With r2SCAN+U with spin–orbit coupling, we obtain for hexagonal strontium nickelate an undoped electrical conductivity over relaxation time along the a axis at 900 K of 0.00022 ×10¹⁸ per Ω m s and an intrinsic σ/τ along c at 900 K of 0.00026 ×10¹⁸ per Ω m s. With HSE06 with spin–orbit coupling, we obtain for BiRuTe (P21/c) a σ/τ at zero doping and T = 600 K of 0.0050 ×10¹⁸ per Ω m s and a σ/τ at zero doping and T = 900 K of 0.12 ×10¹⁸ per Ω m s.